Within r²SCAN, Ba2NiH6 (Cmce, no. 64) is found to have a volume per atom of 13.7 Å³ per atom.